DFT results

According to r2SCAN with hybrid band edges, an amorphous Si0.6Sc0.4O1.8/GaN stack (remark: a learned potential made the glass; this method failed a lab check: barrier for electrons) has a conduction band offset of Si0.6Sc0.4O1.8 with respect to GaN of 3.223 eV.
At the r2SCAN level, MgPd5Sc6 (space group #71) shows a Sc-3d N(E_F) per eV per Sc atom of 0.79 and a Pd-4d N(E_F) per eV per Pd atom of 0.19.
At the r2SCAN level, Bi6Cr2O15 (space group #37) shows a per-atom electron population of the occupied O(2p) states of 4.8 and a DOS-weighted average of E − E_VBM over occupied O 2p states of -2.22 eV.
At the SevenNet-l3i5 (machine-learned potential) level, Cd2MgSn (space group #123) (with the lattice vectors of MgAg2Sn) shows a lowest zone-center optical phonon frequency (negative if imaginary) of 65.87 cm-1.
At the r2SCAN level, LaScPd2 (space group R-3m) shows a reflection dip wavelength λ_dip of 480 nm and a R_min at the reflectivity dip of 40 %.
According to HSE06, Ba2O6OsRb (space group #14) has a calculated band-gap energy of 0.93 eV.
At the r2SCAN+rVV10 level, Cd8IrTe12Zn3 (space group #1) shows a density of 6.06 g/cm3, a decomposition energy (negative if stable) of 107 meV per atom and an E_coh of 2.61 eV atom⁻¹.
At the r2SCAN with HSE06 band edges level, hydrogen in an interstitial position (H_{i}) in BiGaO6Te (space group #149) shows a zero-phonon line for hole capture in charge state -1 of 2.12 eV, a d_FC (hole capture, initial charge state -1) of 1.34 eV, a mean phonon energy E_ph for capture of a hole by the -1 charge state of 46 meV, a lower bound on the HR factor for hole capture at charge -1 of 29.3, a ΔE_b (classical, nonradiative hole capture, q = -1) of 0.11 eV and a PL band maximum ħω_max for radiative capture of a VBM hole in charge state -1 of 0.77 eV.
At the r2SCAN level, CaN6Sc3Zr2 (space group #12) shows a Zr NQCC (absolute value) of 13.2 MHz and a highest Zr NQR frequency of 3.97 MHz.
At the r2SCAN+U level, Cl4FeNa2 (space group #55) shows a d_NN(Fe–Cl) of 2.43 Å and a d_NN(Na–Cl) of 2.79 Å.
According to HSE06, the hafnium–nitrogen complex (Hf_{Ge}–N_{O}) in alpha-quartz germania (space group #152) (remark: the host may rearrange around Hf_Ge–N_O(+2); shallow levels aren't counted) has a maximum stable charge of 2 e.
At the r2SCAN level, CdCeNa2O4 (space group #10) shows a per-atom electron population of the occupied Ce(5d) states of 1.5, a DOS-weighted average of E − E_VBM over occupied Ce 5d states of -2.52 eV, a per-atom electron population of the occupied Ce(4f) states of 0.9, a DOS-weighted average of E − E_VBM over occupied Ce 4f states of -1.01 eV, a per-atom electron population of the occupied Cd(4d) states of 10 and a DOS-weighted average of E − E_VBM over occupied Cd 4d states of -6.44 eV.
According to r2SCAN, GaHf2N (space group #194) has a Hf-5d N(E_F) per eV per Hf atom of 0.43, a Ga-4s N(E_F) per eV per Ga atom of 0.010, a Ga-4p N(E_F) per eV per Ga atom of 0.17 and a N-2p N(E_F) per eV per N atom of 0.052.
According to r2SCAN shifted to the HSE06 gap, N6PuSm2Sr3 (space group #12) has a refractive index n for 589 nm light polarised at 55° to the c axis of 2.43, a refractive index n for 589 nm light polarised at 38° to the c axis of 2.86 and a refractive index at 589 nm in a direction 37° from the a axis of 2.96.
According to r2SCAN+rVV10, cubic MgPd (111) grown on trigonal CaZn2P2 (0001) has a shortest interatomic distance across the interface of 2.38 Å and an interface dipole Δ of -0.107 eV.
According to r2SCAN+U, AsCrO6Pb (space group #149) has a magnitude of m_s(Cr) with SOC of 1.15 μ_B.
At the r2SCAN+rVV10 level, non-crystalline Si0.48B0.3Al0.14Sr0.08O1.7 (remark: a learned potential made the glass) shows a longitudinal acoustic velocity of 5.22 km/s and a shear wave speed of 3.08 km/s.
According to r2SCAN, H2O5Sr3V2 (space group #71) has an energy above the hull (EAH) of 0.0 meV per atom, an E_coh of 5.21 eV atom⁻¹ and a density of 5.04 g/cm3.
According to r2SCAN, CaGa3Ir (space group #107) has a volume per atom of 19.2 Å^3/atom.
At the HSE06 level, F3OW (space group #19) shows a largest magnitude of the magnetisation integrated over one W-centred atomic sphere of 0.41 μ_B.
At the r2SCAN level, AgCu2La3 (space group #123) shows a 400–700 nm absorption cross section per volume of a sphere in water in the small-particle limit of 24 μm²/μm³ and a 700–1350 nm absorption cross section per volume of a sphere in water in the small-particle limit of 7.5 μm²/μm³.
At the r2SCAN level, AlF6PbTl (space group #74) shows a V_zz(Tl) of -8.93 ×10²¹ V/m², an asymmetry parameter of the electric field gradient at Tl of 0.30, a V_zz(Pb) of -17.5 ×10²¹ V/m², an asymmetry parameter of the electric field gradient at Pb of 0.96, a V_zz(Al) of 2.55 ×10²¹ V/m² and an asymmetry parameter of the electric field gradient at Al of 0.02.
At the HSE06 level, B2CoInO6 (space group #148) shows a calculated band-gap energy of 4.34 eV.
According to r2SCAN+rVV10, fcc Cu (111) grown on tetragonal MgF2 (110) has a shortest interatomic distance across the interface of 2.11 Å and an interface dipole Δ of 0.250 eV.